Simulation summary

Crystal & Symmetry & Method & Result \\
\hline
LaRhSi3 & No. 107 & DFT (r2SCAN) & unit cell volume (Z = 2) 180.0 Å³ \\
Ta4Nb3Mo & No. 123 & DFT (r2SCAN) & conventional cell volume (Z = 1) 141.4 Å³; volume per atom 17.68 Å³ \\
CsH & No. 67 & DFT (r2SCAN) & volume of the unit cell (Z = 12) 1001 Å³ \\
WMoSe4 & Pmma & GFN1-xTB (tight binding) & cell volume (12 atoms) 232.0 Å³ \\
Ge7C & P-43m & DFT-PBEsol & cell volume 158.6 Å³; number of atoms in the cell 8 \\
RbKNaAgF6 & No. 216 & DFT (LDA) & conventional cell volume 584.1 Å³; number of formula units Z 4 \\
AgAlSe2 & P42/m & r²SCAN0 & cell volume V 243.3 Å³; number of formula units Z 2 \\
Sn2Se3Te & No. 156 & r²SCAN+rVV10 & unit cell volume 162.4 Å³; number of atoms in the cell 6 \\
SrCaAg2Cu2Si4 & No. 21 & DFT (r2SCAN) & volume of the conventional unit cell (20 atoms) 363.9 Å³; volume per atom 18.19 Å³ \\
cubic double perovskite Ba2FeMoO6 & - & DFT-PBEsol & conventional cell volume 517.9 Å³; number of formula units Z 4 \\
NbVO4 & No. 187 & DFT (LDA) & unit-cell volume (6 atoms) 65.50 Å³ \\
Zn6Se3Te2S & No. 1 & Stillinger-Weber (force field) & cell volume V (12 atoms) 275.3 Å³; volume per atom 22.94 Å³ \\
wurtzite CdO & - & DFT-PBEsol & cell volume 64.19 Å³; number of formula units Z 2; volume per atom 16.05 Å³ \\
Cs2GeCl4Br2 & No. 139 & DFT-PBEsol & cell volume 557.4 Å³; number of atoms in the cell 18 \\
TiZr2TaSe8 & P2/m & vdW-DF2 & cell volume V (Z = 1) 321.9 Å³ \\
Sr4Ta2O9 & No. 176 & DFT-PBEsol & cell volume 463.7 Å³; number of formula units Z 2 \\
TaNbTe8 & No. 89 & CHGNet 0.3.0 (machine-learned potential) & unit-cell volume 312.8 Å³; number of formula units Z 1; volume per atom 31.28 Å³ \\
Ba2SnAsBi & No. 36 & DFT (r2SCAN) & cell volume V 755.0 Å³; number of atoms in the cell 20 \\
LaHfGe3 & No. 194 & DFT-PBEsol & unit cell volume (Z = 2) 212.8 Å³ \\
La2AlRhO6 & No. 148 & DFT (r2SCAN) & unit-cell volume (hexagonal axes) 349.8 Å³; number of formula units Z 3 \\
MgTe & R-3m & r²SCAN+D4 & unit cell volume (hexagonal axes) 400.9 Å³; number of atoms in the cell 12 \\
Sr2MgAl & No. 225 & DFT (r2SCAN) & volume of the conventional unit cell 531.8 Å³; number of atoms in the cell 16; volume per atom 33.24 Å³ \\
CsKAs3 & No. 69 & DFT-PBEsol & unit cell volume 1399 Å³; number of formula units Z 8 \\
HfZrNi2Pd2In2 & No. 115 & DFT (r2SCAN) & volume of the conventional unit cell 132.5 Å³; number of formula units Z 1; volume per atom 16.56 Å³ \\